## monoclinic InIBr (space group C2)
r2SCAN+rVV10 results
cell volume V (12 atoms): 478.2 Å³
volume per atom: 39.85 Å³

## Ag4Pb (space group R-3m)
PBEsol results
cell volume V (hexagonal axes): 289.3 Å³
number of formula units Z: 3
volume per atom: 19.29 Å³

## orthorhombic AlIn₃Sb₂Bi₂ (space group Fmm2)
PBE results
cell volume V: 948.9 Å³
number of atoms in the cell: 32
volume per atom: 29.65 Å³

## monoclinic CaCdBr₄ (space group P2/m)
PBE+D3(BJ) results
cell volume V: 182.6 Å³
number of formula units Z: 1
volume per atom: 30.43 Å³

## rhombohedral La₂NSe (space group R-3m)
r²SCAN results
cell volume V (hexagonal axes, 12 atoms): 276.7 Å³

## hexagonal BaAuO₂ (space group P6₃/mmc)
HISS results
cell volume V (8 atoms): 183.9 Å³
volume per atom: 22.99 Å³

## tetragonal Ti₅GeSi₂ (space group I4/mcm)
r²SCAN results
cell volume V: 498.2 Å³
number of formula units Z: 4

## CsPaSe3 (space group Pm-3m)
HSEsol results
cell volume V (Z = 1): 161.8 Å³

## monoclinic LuAlNb₂O₈ (space group Cm)
r²SCAN results
cell volume V: 320.7 Å³
number of atoms in the cell: 24
volume per atom: 13.36 Å³

## rhombohedral bismuth telluride
optB86b-vdW results
cell volume V (hexagonal axes): 525.5 Å³
number of formula units Z: 3

## rhombohedral Mg₂SSe (space group R3m)
PBEsol results
cell volume V (hexagonal axes): 291.4 Å³
number of formula units Z: 3

## rhombohedral MgCrO₃ (space group R-3)
r²SCAN results
cell volume V (hexagonal axes): 293.1 Å³
number of formula units Z: 6
volume per atom: 9.771 Å³

## Pb4Hf2Ta2O13 (space group Imm2)
r2SCAN+rVV10 results
cell volume V (Z = 2): 604.0 Å³
volume per atom: 14.38 Å³

## orthorhombic Ra₂Fe₄AsP₃ (space group Amm2)
r²SCAN results
cell volume V (20 atoms): 378.7 Å³

## tetragonal LiMgOsH₆ (space group P-4m2)
r²SCAN results
cell volume V (18 atoms): 148.7 Å³

## trigonal CoAl₂ (space group P-3m1)
SevenNet-0 (machine-learned potential) results
cell volume V (3 atoms): 41.02 Å³

## rhombohedral Ca₂Y₂Au₃ (space group R-3m)
PBEsol results
cell volume V (hexagonal axes, 21 atoms): 534.0 Å³
volume per atom: 25.43 Å³

## tetragonal CeZrAs₄ (space group P4mm)
r²SCAN results
cell volume V: 126.7 Å³
number of formula units Z: 1

## rhombohedral GaAs (gallium arsenide) (space group R-3m)
GFN1-xTB (tight binding) results
cell volume V (hexagonal axes, Z = 6): 305.5 Å³

## orthorhombic TeClF₅ (tellurium chloride pentafluoride) (space group Pmn2₁)
r2SCAN+D4 results
cell volume V (14 atoms): 257.0 Å³

## ScTi2O5 (space group C2/c)
PBEsol results
cell volume V: 349.4 Å³
number of formula units Z: 4
volume per atom: 10.92 Å³

## tetragonal Rb₂SiH₅F (space group I4mm)
HSE06 results
cell volume V (Z = 2): 281.0 Å³

## trigonal InGaP₂ (space group P3m1)
MACE-MPA-0 (machine-learned potential) results
cell volume V: 190.9 Å³
number of formula units Z: 2

## cubic OsGe (space group P2₁3)
r²SCAN results
cell volume V: 117.9 Å³
number of atoms in the cell: 8